Computed values

| crystal | symmetry | functional | unit-cell volume (hexagonal axes) [Å³] | number of atoms in the cell |
|---|---|---|---|---|
| CsTaH₆ | R3̄, no. 148 | r²SCAN | 670.4 | 24 |